Calculated properties

According to B3LYP, Hf$_2$SnC MAX phase has a volume of the conventional unit cell of 143.2 Å³ and a number of formula units Z of 2.